| formula | symmetry | system | experimental value | functional | calculated band gap [eV] |
|---|---|---|---|---|---|
| C₃S₂ (carbon subsulfide) | Cmce | +4.5% shear strain between [100] and [010] | - | DFT (LDA) | 2.14 |
| InGa₃As₄ | R3m | - | In0.25Ga0.75As (alloy, F-43m): band gap = 1.18 eV (film, strained on GaAs, optical measurement) | DFT-HSE06 | 0.78 |
| Nb₆PdPt | Pm3̄ | - | - | DFT-r2SCAN | 0.00 |
| Ca₂Au₇ | Cmcm | - | - | DFT-r2SCAN | 0.00 |
| HfTa3Nb3C7 | R3m | at 7.5 GPa | - | DFT-r2SCAN | 0.00 |
| Pd5CdAs | P4/mmm | - | - | DFT-r2SCAN | 0.00 |
| HgTa₂O₆ | Imm2 | - | - | DD-PBE0 | 3.36 |
| Ti₂CS | R3m | - | Ti2CS (MAX phase, P63/mmc): band gap = 0 eV (a metal, no gap) | WC | 0.00 |
| ZrSi₀.₉Ge₀.₁O₄ | I4₁/a | random alloy | - | DFT-HSE06 | 5.97 |
| CuGaSi₂O₆ | R3 | +2% biaxial strain in the (0001) plane, other dimensions held | - | DFT-HSE06 | 2.06 |
| C₁₀H₆Cl₂N₂O₄ | P1̄ | -1% biaxial strain in the (001) plane | - | HSE06+D3(BJ) | 2.40 |
| NaLuP₂Se₆ | P3̄1c | - | - | r²SCAN+rVV10 | 2.51 |
| HfZr2TiO8 | P-42m | - | - | RS-DDH | 5.42 |
| WPO₅ | C2/c | - | - | DFT-HSE06 | 0.00 |
| NaScAg₂Cl₆ | R3 | at 1.5 GPa | - | DD-r²SCANH | 5.70 |
| Nd3FeSn | Pm-3m | on the lattice of Sc3FeSn | - | DFT-PBEsol | 0.00 |